Computed values

Task: estimate the r²SCAN+rVV10 result for the CdI2/PtSe2 vdW heterojunction.
Answer: binding energy 11.41 meV/Å², spacing 3.659 Å and interface dipole -0.125 eV

Q: What does r²SCAN+rVV10 give for the Bi2Te3/In2Se3-oct vdW heterojunction?
A: The binding energy is 13.52 meV/Å², the spacing is 3.514 Å and the interface dipole is -0.166 eV.